Calculations on Rb2PoBr6 in I4/m, No. 87 with PBEsol (remark: without LO-TO splitting) yield a top zone-centre optical mode of 174 cm⁻¹.
Calculations on FeTiO3 in Cc, No. 9 with r2SCAN+U yield a maximum magnetic moment on an individual atom of 3.40 Bohr magnetons, a saturation magnetisation μ_0M_s of 0.00 T and an energy of the lowest non-ferromagnetic order relative to the ferromagnetic state of -23 meV per magnetic atom. In experiments on FeTiO3 (R-3), the ordered moment is 4 μB (for Fe, approximate, neutron diffraction).